{"formula": "monoclinic NbMoS2Se2", "sg": "Pm, no. 6", "xc": "r2SCAN+D3(BJ)", "unit cell volume [Å³]": 239.9, "number of atoms in the cell": 12, "volume per atom [Å³]": 19.99}
{"formula": "t-LaNbO4", "xc": "DFT (PBEsol)", "unit cell volume [Å³]": 332.2, "number of formula units Z": 4}
{"formula": "CsK2In2AlSe6", "sg": "C2", "xc": "r2SCAN+rVV10", "unit-cell volume [Å³]": 2969, "number of formula units Z": 8}
{"formula": "Cu3Au-type Mg3In", "xc": "PET-OMat-S (machine-learned potential)", "cell volume V [Å³]": 90.31, "number of formula units Z": 1}
{"formula": "Cs2KRbSeS", "sg": "I212121", "xc": "DFT-LDA", "cell volume V [Å³]": 953.8, "number of formula units Z": 4, "volume per atom [Å³]": 39.74}
{"formula": "ZnSe", "sg": "P42/mnm", "xc": "DFT (PBEsol)", "unit cell volume (8 atoms) [Å³]": 188.9, "volume per atom [Å³]": 23.62}
{"formula": "tetragonal CaGa2Se4", "sg": "I-4, no. 82", "xc": "DFT (PBEsol)", "unit cell volume (14 atoms) [Å³]": 357.6}
{"formula": "zircon-type ZrSiO4", "xc": "r2SCANh", "unit-cell volume [Å³]": 260.9, "number of formula units Z": 4}